Simulation summary

PBEsol gives CdZn3S4 (Amm2) a cell volume per atom of 22 A^3/atom.
r2SCAN+rVV10 with HSE06 band edges predicts that the Fdd2 Ag2O3(010)/Fd-3m Si(100) heterointerface has a ΔE_v (film relative to the substrate) of -0.954 eV and a ΔE_c (film relative to the substrate) of -0.369 eV.